When Ba2InRuO6 (space group No. 225) is calculated with HSE, the optical permittivity ε_opt is 5.25, the index of refraction (n) is 2.29, the refractive index anisotropy (Δn) is 0.000, the sub-bandgap reflectance is 0.154 and the electronic dipole polarizability is 19.4 Å³ per formula unit. When a film with its surfaces parallel to the (100) planes of Mg2Ru2Sn (about 10 Å thick (on the ordered crystal's own axes), with Zn for the outermost Mg) is calculated with HISS, the spin polarization near the Fermi level is -3.68 % and the largest local spin magnetic moment μ_spin is 1.895 Bohr magnetons. When Hf4VIr3 (space group No. 139) is calculated with r²SCAN, the V NQR frequency ν_NQR (highest line) is 0.021 MHz. When orthorhombic La2Ti2O7 (space group No. 36) is calculated with r²SCAN, the highest LO frequency of the IR-active modes is 832 1/cm.